Calculated properties

## Ni6Al2B (nickel aluminum boride) [Fm-3m, cubic]
r2SCAN results
unit cell volume (36 atoms): 382.3 Å³